Calculated properties

## monoclinic Sr2AlGeP [No. 11], Ge-on-P antisite defect
r2SCAN+rVV10 with HSE06 band edges results
ZPL energy for hole capture by the -1 charge state: 0.50 eV
reorganization energy for hole capture by the q = -1 defect: 0.18 eV
avg. phonon energy (h⁺ capture at q = -1): 22 meV
lower bound on the HR factor for hole capture at charge -1: 8.1
classical nonradiative hole-trapping barrier (defect charge -1 before capture): 0.14 eV
free-to-bound emission peak (radiative hole capture, initial q = -1): 0.32 eV

## Sr2ZrGeO6 [Fm-3m], holes
HSE06 + SOC results
Seebeck coefficient (1e+18 cm⁻³ doping, 900 K): 837 μV K⁻¹
Seebeck coefficient (1e+19 cm⁻³ doping, 900 K): 639 μV K⁻¹
Seebeck coefficient (1e+20 cm⁻³ doping, 900 K): 440 μV K⁻¹
Seebeck coefficient (1e+21 cm⁻³ doping, 900 K): 243 μV K⁻¹